Computed values

Cu4Co4Pt2MnNi (space group I4/mmm) by PBEsol -> cell volume (24 atoms) 284.4 Å³